DFT results

Formula  Space group  System  Method  Remark  Result
Co2TaAl intermetallic  Fm-3m  (110) facet, Co2TaAl-terminated, with Co2TaAl beneath  DFT (r2SCAN)  -  magnetic moment within the atomic spheres of the uppermost Co atoms 0.90 μ_B
Ti7Ga3  C2/m  -  DFT (r2SCAN)  -  ρλ along the worst axis 52.7 ×10⁻¹⁶ Ω m²
Sr4WN4Cl2  P21/m  -  DFT (r2SCAN)  -  V/N 22 Å³/atom
Li2GeS3  Cc  -  r²SCANh  -  calculated minimum direct band gap 3.16 eV; crystal density 2.51 g/cc; energy relative to the most stable decomposition products -19 meV per atom
Ho5Au2Bi  I4/mcm  -  DFT (r2SCAN)  metallic, and in good metals electrons carry most of the heat  bulk/shear modulus ratio 2.54; longitudinal acoustic velocity 3.05 km s⁻¹; transverse speed of sound 1.55 km s⁻¹; mean acoustic wave velocity 1.74 km s⁻¹; TD 174 K; minimum lattice thermal conductivity κ_min 0.39 W/mK
Cu2MnSe4  P-3m1  -  DFT (r2SCAN)  -  crystal density 5.66 g/cc; energy relative to the most stable decomposition products -8 meV per atom; atomization energy per atom 3.44 eV atom⁻¹; Fermi-level density of states 0.53 per eV per atom
Ca4AsS2Br  I4/mmm  -  hybrid DFT (HSE06)  -  calculated minimum direct band gap 2.21 eV; calculated band gap including spin-orbit coupling 2.08 eV
CrRh2Au  P4/mmm  -  DFT (r2SCAN)  -  Cr 3d PDOS per atom integrated over occupied states 4.9; normalized first moment of the occupied Cr 3d projected density of states about EF -2.12 eV; Rh 4d PDOS per atom integrated over occupied states 8.3; normalized first moment of the occupied Rh 4d projected density of states about EF -2.44 eV; Au 5d PDOS per atom integrated over occupied states 9.6; normalized first moment of the occupied Au 5d projected density of states about EF -4.61 eV
HgNpCl5 (mercury neptunium chloride)  P-1  -  r²SCAN+rVV10  -  Hg 5d PDOS per atom integrated over occupied states 9.9; mercury 5d band centre (filled states only, valence band top at zero) -5.51 eV; Np 6d PDOS per atom integrated over occupied states 2.1; Np 5f PDOS per atom integrated over occupied states 3.9; neptunium 5f band centre (filled states only, valence band top at zero) -0.83 eV; Cl 3p PDOS per atom integrated over occupied states 5.3
BaCuO2 (barium copper oxide)  Cmcm  -  DFT (r2SCAN)  -  n-type DOS effective mass 12 m_e; effective conduction band density of states (300 K) 1e+21 per cm³; E(next same-spin CB) − E(lowest CB) 0.13 eV; effective hole mass 1.1 m_e; DOS effective mass m*_DOS (holes) 4.8 m_e; NV (300 K) 2.6e+20 per cm³
Pt2B (platinum boride)  Pnnm  (120) facet  DFT (r2SCAN)  -  vacuum work function 5.4 eV
LuInAl2O6 (lutetium indium aluminum oxide)  P4/mmm  -  DFT (r2SCAN)  -  V/N 10 Å³/atom
Mg4MnTe4S  I-4  -  r²SCAN+rVV10  -  total magnetic moment per atom 0.0 Bohr magnetons per atom
GdIrI6 (gadolinium iridium iodide)  C2  -  r²SCAN+rVV10  -  hull distance 61 meV per atom; atomization energy per atom 3.41 eV atom⁻¹; crystal density 6.13 g/cc; formation energy with SOC -0.813 eV atom⁻¹
WNi2RhPt2 intermetallic  Pmc21  -  DFT (r2SCAN)  -  spontaneous magnetization 0.064 T; electron spin polarisation at εF -26 %
Ca3AuZn3 intermetallic  C2/m  -  DFT (r2SCAN)  -  ε1 at 633 nm -10; absorptive part ε2 of the complex permittivity for 633 nm light 9.4
P213 FeSi(100) on Fm-3m ZrO2(111), fit 2  -  -  r²SCAN+rVV10 with HSE06 band edges  -  band offset VBM(FeSi) − VBM(ZrO2) 2.66 eV; band offset CBM(FeSi) − CBM(ZrO2) -0.878 eV
glassy Zr0.39Cu0.33Ti0.28  -  -  DFT (r2SCAN)  a learned potential made the glass; some cells are partly ordered; this method failed its lab check  thermal conductivity (electron + phonon) at 100 K 1.97 W/mK; thermal conductivity (electron + phonon) at 150 K 2.76 W/mK; thermal conductivity (electron + phonon) at 200 K 3.52 W/mK; thermal conductivity (electron + phonon) at 250 K 4.27 W/mK; thermal conductivity (electron + phonon) at 400 K 6.52 W/mK; thermal conductivity (electron + phonon) at 500 K 8.04 W/mK
La2NiIr intermetallic  P21/m  -  DFT (r2SCAN)  -  La-5d N(EF) per eV per La atom 0.58; La-4f N(EF) per eV per La atom 0.061; Ni-3d N(EF) per eV per Ni atom 0.26; Ir-5d N(EF) per eV per Ir atom 0.19
KEuPSe4  P21/m  -  DFT (r2SCAN)  -  enthalpy of formation -1.2 eV atom⁻¹
CaAu4ZnIn2 intermetallic  R-3m  -  DFT (r2SCAN)  -  plasma frequency ωp 6.35 eV; square root of the mean-square Fermi velocity 10.3 ×10⁵ m/s; bulk resistivity × electron mean free path 12.8 ×10⁻¹⁶ Ω m²; minimum plasma frequency 4.74 eV; ωp,max 7.02 eV; resistivity–mean free path product along the best axis 10.7 ×10⁻¹⁶ Ω m²
Hf3ZrC2Te2  P3m1  -  DFT (r2SCAN)  -  shear modulus 102 GPa; modulus of elasticity in tension 249 GPa; lateral contraction ratio ν 0.22; crystal density 10.6 g/cc; bulk modulus 148 GPa; Ranganathan–Ostoja-Starzewski anisotropy index 0.04
RbAg(SeO4)2  C2/m  -  DFT (r2SCAN)  -  effective mass of electrons 2.60 m_e
YCo2As2 (yttrium cobalt arsenide)  P4/nmm  -  DFT (r2SCAN)  -  electric field gradient (EFG) Vzz at yttrium nuclei -0.57 ×10²¹ V/m²; EFG asymmetry parameter η at the Y site 0.00